{"formula": "ZnAl10O16", "sg": "R3m, rhombohedral", "case": "conduction electrons", "xc": "r2SCAN + SOC", "Seebeck coefficient α for a doping density of 1e+18/cm³ at 900 K [uV/K]": -522, "Seebeck coefficient α for a doping density of 1e+19/cm³ at 900 K [uV/K]": -326, "Seebeck coefficient α for a doping density of 1e+20/cm³ at 900 K [uV/K]": -146}